Simulation summary

Formula & Space group & Theory & Formation enthalpy [eV per atom] \\
\hline
Ba$_2$Ce$_2$O$_5$ & C2/m & r2SCAN+U & -3.36 \\
Sc$_6$N & P$\bar{3}$1m & r2SCAN meta-GGA & -0.56 \\
LiHgO & I4/mmm & r2SCAN meta-GGA & -1.20 \\
Na$_3$RaAs$_2$ & Immm & r2SCAN+rVV10 & -0.73 \\